FeAl₂O₄ [#227]
functional: rVV10
volume of the conventional unit cell: 557.8 Å³
number of atoms in the cell: 56

Sr3PtAl2InSb2 [Amm2]
functional: PET-OMAD-S (machine-learned potential)
conventional cell volume (18 atoms): 459.3 Å³